Calculated properties

vdW-DF2 predicts that Mg2Cd5Te7 (Imm2) has a volume of 37.7 Å³ per atom.
HSE06 gives KCrF6 (R-3) an electronic permittivity of 2.41, a refractive index of 1.55, a birefringence of 0.017, a reflectance below the gap of 0.047 and an electronic polarisability of 8.42 Å³ per formula unit.
r2SCAN predicts that La6CuPdAl6Si4 (P-62m) has a density of states within about 0.4 eV of the Fermi level of 0.467 states/eV per atom.
r2SCAN gives La3Zn4Sn2 (C2/m) a calculated band gap with spin-orbit coupling of 0.00 eV.